Calculated properties

ZnLaSi (space group P6̄m2, #187) by PBEsol -> average volume per atom 21.8 Å³ per atom
NiPtW₆ (space group P4/mmm, #123) by PBEsol -> density of electronic states g(E) within roughly 0.2 eV on either side of the Fermi level 0.782 states/eV per atom
CrCsP₂O₇(1 0 0) slab (space group P2₁/c, #14), O-terminated, with O beneath by r2SCAN+U -> O surface-atom displacement along the outward normal, referenced to the slab center -0.27 angstrom
C9H8Cl3NO2 (space group P-1) by r2SCAN+rVV10 -> band-gap shift per unit pressure -87.4 meV/GPa, calculated slope of Eg versus the natural logarithm of volume 1.10 eV, calculated volume deformation potential of the minimum direct band gap 1.08 eV, modulus of hydrostatic compression 12.5 GPa
LaCuS2 (space group P21/c), electrons by r2SCAN with spin–orbit coupling -> Seebeck coefficient at 600 K and a carrier concentration of 1e+18 cm⁻³ -593 uV/K, Seebeck coefficient at 600 K and a carrier concentration of 1e+19 cm⁻³ -398 uV/K, Seebeck coefficient at 600 K and a carrier concentration of 1e+20 cm⁻³ -223 uV/K, Seebeck coefficient at 600 K and a carrier concentration of 1e+21 cm⁻³ -104 uV/K
CuCa₂Se₃ (space group P4/nmm, #129) by r2SCAN -> formation enthalpy -1.53 eV per atom
Hg2Cd2ZnSe5 (space group I-4m2) by r2SCAN with spin–orbit coupling -> spin-orbit split-off energy 0.27 eV, spin splitting of the valence band 0.00 meV, valence-band spin-splitting strength αv 0.22 eV Å, spin splitting of the conduction band 0.00 meV, spin-splitting coefficient αCB 0.05 eV Å
InAgF₄ (space group P2₁/c, #14), electrons by HSE06 with spin–orbit coupling -> Seebeck coefficient at 900 K and a carrier concentration of 1e+18 cm⁻³ -541 uV/K, Seebeck coefficient at 900 K and a carrier concentration of 1e+19 cm⁻³ -344 uV/K, Seebeck coefficient at 900 K and a carrier concentration of 1e+20 cm⁻³ -160 uV/K
Y₃N (space group R3̄c, #167) by r2SCAN+SOC -> average volume per atom 23.7 Å³ per atom
stannite CdCu₂SiTe₄ (space group I4̄2m, #121), substitutional nickel on the copper site, defect formation energy minimized over growth conditions by r2SCAN+rVV10 with HSE06 band edges -> ΔHf (EF = E_VBM + Eg/2) 1.44 eV
Zr3NiRhIrAl3 (space group P-6) by r2SCAN -> absorptive part of the interband relative permittivity at 3 eV 15, absorptive part of the interband relative permittivity at 5 eV 10
NbCsSBr₄ (space group C2, #5) by HSE06 -> calculated smallest valence-to-conduction band separation at the same k-point 2.77 eV